DFT results

At the r2SCAN level, InAl5P2Sb4 (Cm, no. 8) shows an E_f of -0.32 eV per atom.

According to PET-OMat-S (machine-learned potential), CsNa2Au3Sb2 (R-3m) has an E_f of -0.42 eV per atom.

At the LDA level, ordered ZrS0.5Se0.5Te (R3m, no. 160) (remark: doubtful: it includes the strain energy of another functional's geometry) shows an E_f of -1.10 eV per atom.

At the PBEsol level, PbGe7 (P-4m2, no. 115) shows an E_f of 0.10 eV per atom.

According to HSE06, Ca4Mg (P-42_1c, no. 114) (remark: doubtful: it includes the strain energy of another functional's geometry) has an E_f of 0.05 eV per atom.

According to PBEsol, BaCa2Mg (Fm-3m) has an E_f of 0.01 eV per atom.

According to PET-MAD-S 1.6 (machine-learned potential), Al3Se2S (C2/c, no. 15) has an E_f of -0.55 eV per atom.

At the r2SCAN level, Ti7Rh (Im-3m, no. 229) shows an E_f of -0.18 eV per atom.